Computed values

1. monoclinic AuSc (space group P21/m, No. 11): r²SCAN field gradient Vzz (Sc) 0.91 ×10²¹ V/m², field gradient's asymmetry (Sc) 0.52, quadrupole coupling size (Sc) 4.84 MHz, highest NQR line (Sc) 1.01 MHz
2. ScZrPt4Ga2 (space group P-6m2): r²SCAN field gradient Vzz (Sc) -2.42 ×10²¹ V/m², field gradient's asymmetry (Sc) 0.00, quadrupole coupling size (Sc) 12.9 MHz, highest NQR line (Sc) 2.76 MHz, field gradient Vzz (Zr) -5.67 ×10²¹ V/m², field gradient's asymmetry (Zr) 0.00
3. rhombohedral Ga6CuRuBa2 (space group R-3m, No. 166): r²SCAN field gradient Vzz (Ba) -8.14 ×10²¹ V/m², field gradient's asymmetry (Ba) 0.00, quadrupole coupling size (Ba) 46.5 MHz, highest NQR line (Ba) 23.2 MHz, field gradient Vzz (Ru) 1.72 ×10²¹ V/m², field gradient's asymmetry (Ru) 0.01
4. trigonal Cr2MgPbO8 (space group P-3m1, No. 164): r²SCAN field gradient Vzz (Cr) 1.46 ×10²¹ V/m², field gradient's asymmetry (Cr) 0.00, quadrupole coupling size (Cr) 5.30 MHz, highest NQR line (Cr) 2.65 MHz
5. orthorhombic GaRhSc (space group Pnma, No. 62): r²SCAN field gradient Vzz (Sc) -1.93 ×10²¹ V/m², field gradient's asymmetry (Sc) 0.52, quadrupole coupling size (Sc) 10.3 MHz, highest NQR line (Sc) 2.14 MHz, field gradient Vzz (Rh) 3.60 ×10²¹ V/m², field gradient's asymmetry (Rh) 0.50
6. orthorhombic Pd3Y2Ge5 (space group Ibam, No. 72): r²SCAN field gradient Vzz (Y) -2.81 ×10²¹ V/m², field gradient's asymmetry (Y) 0.12
7. tetragonal GaSr4As4 (space group P42/nmc, No. 137): r²SCAN+rVV10 field gradient Vzz (Sr) -2.45 ×10²¹ V/m², field gradient's asymmetry (Sr) 0.44, quadrupole coupling size (Sr) 18.1 MHz, highest NQR line (Sr) 2.97 MHz, field gradient Vzz (Ga) 0.80 ×10²¹ V/m², field gradient's asymmetry (Ga) 0.00
8. monoclinic Zn2Se3O8 (space group C2/c, No. 15): r²SCAN field gradient Vzz (Zn) -2.02 ×10²¹ V/m², field gradient's asymmetry (Zn) 0.82, quadrupole coupling size (Zn) 5.97 MHz, highest NQR line (Zn) 1.63 MHz
9. LaCmO2Cl2 (space group P4mm): r²SCAN field gradient Vzz (La) 3.69 ×10²¹ V/m², field gradient's asymmetry (La) 0.00, quadrupole coupling size (La) 18.4 MHz, highest NQR line (La) 3.94 MHz, field gradient Vzz (O) -1.07 ×10²¹ V/m², field gradient's asymmetry (O) 0.94
10. Ca4Ni3In16 (space group P4/mmm): r²SCAN field gradient Vzz (Ca) -0.82 ×10²¹ V/m², field gradient's asymmetry (Ca) 0.38, quadrupole coupling size (Ca) 0.809 MHz, highest NQR line (Ca) 0.171 MHz
11. Cu2AgAu2Al2 (space group C2/m): r²SCAN field gradient Vzz (Cu) -1.75 ×10²¹ V/m², field gradient's asymmetry (Cu) 0.13, quadrupole coupling size (Cu) 9.33 MHz, highest NQR line (Cu) 4.68 MHz, field gradient Vzz (Ag) -5.40 ×10²¹ V/m²
12. YZrAs2 (space group R-3m): r²SCAN field gradient Vzz (Y) 0.68 ×10²¹ V/m², field gradient's asymmetry (Y) 0.00, field gradient Vzz (Zr) -1.57 ×10²¹ V/m², field gradient's asymmetry (Zr) 0.00, quadrupole coupling size (Zr) 6.67 MHz, highest NQR line (Zr) 2.00 MHz